Computed values

[r2SCAN+rVV10] BaCdSbCl [P4/nmm]: distance to the next valence band = 0.00 eV